Simulation summary

* LiBi2O2Br3 (I4/mmm): r²SCANh magnetic moment per formula unit 0.00 μB
* KYHfS4 (Pmma): DFT-r2SCAN magnetic moment per formula unit 0.00 μB
* Fe2SBr2 (C2/m): DFT-r2SCAN magnetic moment per formula unit 0.00 μB
* Mg2NiPd (P4/mmm): DFT-r2SCAN magnetic moment per formula unit 0.33 μB
* zirconium cobalt trihydride (Cmcm): DFT (LDA) magnetic moment per formula unit 0.48 μB
* FeAsTe (P21212): DFT-r2SCAN magnetic moment per formula unit 0.00 μB
* NiSiBO4 (I-4): r²SCAN+U magnetic moment per formula unit 1.00 μB
* YPbCo3O7 (Cm): DFT-r2SCAN magnetic moment per formula unit 0.00 μB